Simulation summary

At the r²SCAN+rVV10 level, FeC₆H₂O₄N₂·2H₂O (P-1, no. 2) shows a hole mass (at 4° from c) of 2.8 m_e and a hole mass (at 10° from a) of 22 m_e.
At the r²SCAN+rVV10 level, LaHI₂ (R3m, no. 160) shows a hole mass (in the ab plane) of 1.4 m_e and a hole mass (along c) of 2.1 m_e.
At the r²SCAN+U+rVV10 level, CsRbCoBr₄ (P2₁/m, no. 11) shows a hole mass (along b) of 2.3 m_e, a hole mass (at 3° from a) of 6.3 m_e and a hole mass (at 3° from the normal to the ab plane) of 20 m_e.
At the r²SCAN level, Mg2Zn2As3 (C2/m) shows a hole mass (along b) of 0.17 m_e, a hole mass (along a) of 1.9 m_e and a hole mass (normal to the ab plane) of 6.5 m_e.
According to r²SCAN+rVV10, CaSn₃Se₄ (Pm, no. 6) has a hole mass (along b) of 0.12 m_e, a hole mass (at 4° from the normal to the bc plane) of 0.15 m_e and a hole mass (at 4° from c) of 0.50 m_e.
At the r²SCAN+rVV10 level, C9H8OS (P212121) shows a hole mass (along b) of 2.7 m_e, a hole mass (along c) of 12 m_e and a hole mass (along a) of 27 m_e.
At the r²SCAN level, K2AgF5 (C2/c) shows a hole mass (along b) of 20 m_e and a hole mass (at 7° from c) of 38 m_e.
According to r²SCAN+rVV10, K₃Ac₂NpSe₆ (C2/m, no. 12) has a hole mass (along a) of 4.2 m_e and a hole mass (along b) of 41 m_e.
At the r²SCAN+U level, LiVO(PO4)·2H2O (Cmce) shows a hole mass (along b) of 3.2 m_e and a hole mass (along a) of 3.3 m_e.
According to r²SCAN, Sr₅Ag₂F₁₂ (C2/m, no. 12) has a hole mass (along b) of 8.3 m_e.
At the r²SCAN+U+rVV10 level, InTiVCl₆ (C2/c, no. 15) shows a hole mass (at 3° from [101]) of 4.3 m_e and a hole mass (at 22° from a) of 20 m_e.
According to r²SCAN+rVV10, C8H14F2O5 (P-1) has a hole mass (at 12° from [1−10]) of 9.6 m_e and a hole mass (at 3° from [10−1]) of 16 m_e.
At the r²SCAN+U level, K3ZnNi2F9 (P-3m1) shows a hole mass (in the ab plane) of 9.2 m_e and a hole mass (along c) of 13 m_e.
At the r²SCAN+rVV10 level, C₁₄H₁₅Cl₂HgN₃ (P-1, no. 2) shows a hole mass (at 19° from [1−11]) of 2.5 m_e, a hole mass (at 2° from b) of 5.4 m_e and a hole mass (at 9° from [10−1]) of 35 m_e.
According to r²SCAN+U, manganese tungsten oxide (MnWO₄) (C2/c, no. 15) has a hole mass (at 21° from [101]) of 1.2 m_e, a hole mass (along b) of 3.3 m_e and a hole mass (at 23° from [10−1]) of 6.6 m_e.
According to r²SCAN+rVV10, C14H10O6U (C2/m) has a hole mass (normal to the ab plane) of 1.4 m_e and a hole mass (along a) of 4.8 m_e.